DFT results

crystal  space group  system  functional  remark  result
strontium thioaluminate  I422  ε_biax = -1.6% in the (110) plane  PET-OMat-S (machine-learned potential)  -  strain energy Es 3.492 meV per atom; mean in-plane stress (negative in compression) -1.482 GPa
Co₂Al₅  P6₃/mmc  ε_biax = +0.8% in the (112̄0) plane  EAM (force field)  doubtful: the cells may differ in a second way, such as a distortion that only some of them made, so their differences needn't come from the stated change  strain energy Es -4.797 meV per atom; mean in-plane stress (negative in compression) -2.711 GPa
antiperovskite Ba₃SnO  -  ε_biax = +3.6% in the (110) plane  DFT-PBEsol  -  strain energy Es 20.62 meV per atom; mean in-plane stress (negative in compression) 2.836 GPa
Ag₄Al₃GaTe₈  Cm  -4.5% axial strain along [001] at fixed cross-section  SevenNet-l3i5 (machine-learned potential)  -  strain energy Es 12.59 meV per atom; uniaxial stress (+ tensile, − compressive) -2.916 GPa
Y6ScInN8  P2/m  -1.5% biaxial strain in the (100) plane, other dimensions held  DFT-PBEsol  -  strain energy Es 8.859 meV per atom; mean in-plane stress (negative in compression) -6.971 GPa
Zr₆CuSn  Pm3̄  +2% axial strain along [111] at fixed cross-section  SevenNet-l3i5 (machine-learned potential)  -  strain energy Es 3.256 meV per atom; uniaxial stress (+ tensile, − compressive) 2.415 GPa
Pb₆SSeTe₄  Cm  ε_biax = -2% in the (100) plane  MACE-MPA-0 (machine-learned potential)  -  strain energy Es 8.064 meV per atom; mean in-plane stress (negative in compression) -2.132 GPa
GeSi₂  I4₁/amd  ε_biax = +2.4% in the (001) plane  DFT-PBEsol  -  strain energy Es 11.19 meV per atom; mean in-plane stress (negative in compression) 3.471 GPa
Pd₂Co₃Ni₂  R3m  ε_biax = -1% in the (112̄0) plane  MACE-MPA-0 (machine-learned potential)  -  strain energy Es 2.804 meV per atom; mean in-plane stress (negative in compression) -3.646 GPa
ZrPtSi  Pnma  +1.2% uniaxial strain along [100]  optPBE-vdW  -  strain energy Es 1.472 meV per atom; uniaxial stress (+ tensile, − compressive) 2.294 GPa
KNaBa₂Br₆  R3  ε_biax = -1.5% in the (0001) plane  optPBE-vdW  -  strain energy Es 1.132 meV per atom; mean in-plane stress (negative in compression) -0.290 GPa
β-Zn2V2O7  C2/m  -1.5% biaxial strain in the (001) plane  DFT-r2SCAN  -  strain energy Es 2.353 meV per atom; mean in-plane stress (negative in compression) -1.942 GPa
α-TiPd  -  -3.6% axial strain along [100] at fixed cross-section  SevenNet-l3i5 (machine-learned potential)  -  strain energy Es 14.68 meV per atom; uniaxial stress (+ tensile, − compressive) -8.636 GPa
Ni₅Al₃  Cmmm  ε_biax = +3% in the (010) plane  CHGNet 0.3.0 (machine-learned potential)  doubtful: it relaxed to a cell whose proportions differ from the given one's by over 8%  strain energy Es 10.85 meV per atom; mean in-plane stress (negative in compression) 4.609 GPa
MgBi₂O₆  P4₂/mnm  ε_biax = +2% in the (001) plane  DFT-r2SCAN  -  strain energy Es 6.261 meV per atom; mean in-plane stress (negative in compression) 4.156 GPa
Al₆P₅As  C222  +2.4% axial strain along [010] at fixed cross-section  BEEF-vdW  -  strain energy Es 4.635 meV per atom; uniaxial stress (+ tensile, − compressive) 2.922 GPa